Calculated properties

Compound, Symmetry, Case, Functional, Remark, Result
cubic GaP, -, under +4.5% shear between [110] and [001], DFT-PBEsol, -, lowest optical phonon at the zone centre (negative if imaginary) 348.4 cm⁻¹
Al2PSb, "P-4m2, no. 115", +1.5% axial strain along [001] at fixed cross-section, LAK, doubtful, mean electron effective mass 0.29 electron masses
"sample of GaSb with 10^18.6 Zn and 10^17.55 Te dopant atoms per cubic centimeter that was grown at 400 °C (anion share 1, hydrogen pressure 10^−1 bar) before annealing at 400 °C", -, -, VASP (PBEsol with hybrid band edges), "in holes, at the solubility limit", log10 of the doping limit per cm³ 20.21
Ag2CdGeSeS3, "Pmn21, no. 31", -, hybrid DFT (HSE06), -, theoretical least direct gap 1.49 eV
MoAgZn6, "Fm-3m, no. 225", -, DFT (r2SCAN), -, density 8.52 g/cm³; cohesive energy 2.20 eV/atom; states at Fermi level 0.157 per eV per atom
SbBr3Cl6, C2, -, r²SCAN+D4, -, formation energy -0.52 eV per atom
RuCu, P-6m2, -, DFT (r2SCAN), without LO-TO splitting, highest zone-center phonon frequency 256 cm⁻¹
RbNaLi2Se4, "P-6m2, no. 187", 1/1 superlattice, PBE+D3(BJ), -, mean electron effective mass 0.56 electron masses
Heusler YCu2In, "Fm-3m, no. 225", -, WC, -, theoretical band gap 0.00 eV
Rb2PbHgBr6, "Fm-3m, no. 225", -, an optimally tuned hybrid (PBE-based), -, tuned share of exact exchange at short range 45.4 %; spread of the Wannier function that it's tuned on 1.86 Å²
Fe2HF7, "I41md, no. 109", -, r²SCAN+U, -, largest altermagnetic splitting 0.26 eV; mean altermagnetic splitting 0.036 eV; lead of the best altermagnetic order over the best other 3.3 meV per magnetic atom
NaCuHfSe2S, "Cmcm, no. 63", -, hybrid DFT (HSE06), -, theoretical least direct gap 1.33 eV; theoretical band gap with spin-orbit coupling 1.20 eV